First-principles data

B27 SiTi
functional: PET-MAD (a learned potential that was trained on r2SCAN), at its own relaxed structure and not DFT's
cell volume (Z = 4): 118.6 Å³

AgSeTe2 (#139)
functional: PBEsol
unit cell volume (Z = 2): 204.0 Å³

Hf2S3Se (Pm)
functional: r2SCAN+D3(BJ)
cell volume V: 138.8 Å³
number of formula units Z: 1

GeNd2Ni4P3 (#99)
functional: r2SCAN
unit cell volume (10 atoms): 152.1 Å³

GaNiPtTi (#119)
functional: r2SCAN
cell volume: 110.9 Å³
number of atoms in the cell: 8

C2Co3Ru3Sc2 (#115)
functional: revPBE
volume of the unit cell (10 atoms): 125.4 Å³

Cs2BaZn2Se4 (C2/m)
functional: mBEEF
cell volume V: 621.8 Å³
number of atoms in the cell: 18

AgMgP (#62)
functional: PBE
unit-cell volume: 212.6 Å³
number of atoms in the cell: 12
volume per atom: 17.72 Å³

BAlP2 (R3m)
functional: LDA
volume of the unit cell (hexagonal axes, 12 atoms): 186.5 Å³
volume per atom: 15.54 Å³

CuSnO3 (C2/m)
functional: PBEsol
unit cell volume (Z = 4): 245.0 Å³

O5SbV (#19)
functional: r2SCAN+U
volume of the unit cell: 426.7 Å³
number of formula units Z: 4

C5MoSi3Ta (#160)
functional: SevenNet-l3i5 (machine-learned potential)
conventional cell volume (hexagonal axes, 30 atoms): 349.7 Å³

wurtz-stannite Cu2MgS4Si
functional: revPBE+D3
conventional cell volume: 287.7 Å³
number of atoms in the cell: 16

Tl3CrU2S6 (C2/m)
functional: r2SCAN+rVV10
volume of the unit cell: 600.5 Å³
number of atoms in the cell: 24

AgPtW (#129)
functional: MACE-MPA-0 (machine-learned potential)
unit cell volume (6 atoms): 98.26 Å³
volume per atom: 16.38 Å³

spinel CdCr2S4
functional: SevenNet-l3i5 (machine-learned potential)
unit-cell volume: 1101 Å³
number of atoms in the cell: 56